Simulation summary

HSE predicts that Be on Al's site in alpha-Al2O3 (space group R-3c) has a transition level above valence band (+2/+1) of 0.37 eV, a transition level below conduction band (+2/+1) of 7.74 eV, a transition level above valence band (+1/0) of 0.82 eV, a transition level below conduction band (+1/0) of 7.28 eV, a transition level above valence band (0/-1) of 1.18 eV and a transition level below conduction band (0/-1) of 6.93 eV.
HSE predicts that interstitial Y in YAgTe2 (space group P-421m) (remark: further charges may be stable) has a transition level above valence band (+3/+2) of 0.90 eV, a transition level below conduction band (+3/+2) of 0.54 eV, a transition level above valence band (+2/+1) of 1.30 eV and a transition level below conduction band (+2/+1) of 0.15 eV.
HSE predicts that the Al_Si defect in monoclinic TiSi2O6 (space group C2/c, #15) (remark: further charges may be stable) has a transition level above valence band (0/-1) of 0.82 eV and a transition level below conduction band (0/-1) of 4.40 eV.
r2SCAN with HSE06 band edges gives the Vac_S defect in orthorhombic YPS (space group Pnma, #62) (Wyckoff 4c, x = 0.49, y = 0.25, z = 0.69) (remark: further charges may be stable) a transition level above valence band (+2/+1) of 0.76 eV and a transition level below conduction band (+2/+1) of 0.15 eV.
r²SCAN gives the C_P–Zn_In complex in cubic InP (space group F-43m, #216) (remark: C_P–Zn_In(+3) has rearranged away from the named sites; C_P–Zn_In(+2) can rearrange into a lower defect; the host may rearrange around C_P–Zn_In(+2); at or just beyond a band edge in HSE06) a transition level above valence band (+3/+2) of -0.34 eV.
r²SCAN predicts that the W_Hf–Vac_O complex in ZrHfO4 (space group Pc, #7) (ordered alloy phase) has a transition level above valence band (+4/+3) of 2.34 eV, a transition level above valence band (+3/+2) of 2.37 eV, a transition level above valence band (+2/+1) of 2.69 eV, a transition level above valence band (+1/0) of 3.06 eV and a transition level above valence band (0/-2) of 3.75 eV.
r2SCAN with HSE06 band edges gives the O_i defect in orthorhombic Hf2MgO5 (space group Cmcm, #63) a transition level above valence band (-1/-2) of 3.67 eV and a transition level below conduction band (-1/-2) of 2.79 eV.
HSE gives the Al_Ge defect in α-GeS a transition level above valence band (+1/0) of 0.96 eV, a transition level below conduction band (+1/0) of 0.73 eV, a transition level above valence band (0/-1) of 0.96 eV and a transition level below conduction band (0/-1) of 0.73 eV.
HSE gives the Te_Cd defect in tetragonal Cd2TeSe (space group I-42d, #122) a transition level above valence band (+2/+1) of 0.27 eV, a transition level below conduction band (+2/+1) of 1.20 eV, a transition level above valence band (+1/0) of 0.61 eV and a transition level below conduction band (+1/0) of 0.86 eV.
r2SCAN with HSE06 band edges gives the Vac_Zr defect in tetragonal Zr3GeO8 (space group I-42m, #121) (Wyck. 4d, x/a = 0, y/b = 0.5, z/c = 0.25) a transition level above valence band (0/-1) of 1.68 eV and a transition level below conduction band (0/-1) of 4.04 eV.
r2SCAN with HSE06 band edges gives the N_S defect in orthorhombic ZnSr2S3 (space group Pnma, #62) (Wyckoff 4c, x = 0.01, y = 0.25, z = 0.4) a transition level above valence band (+3/+2) of 0.27 eV, a transition level below conduction band (+3/+2) of 3.11 eV, a transition level above valence band (0/-1) of 1.32 eV and a transition level below conduction band (0/-1) of 2.06 eV.
r2SCAN with HSE06 band edges gives the H_i defect in hexagonal HfAg2F6 (space group P-62m, #189) a transition level above valence band (+1/-1) of 3.33 eV.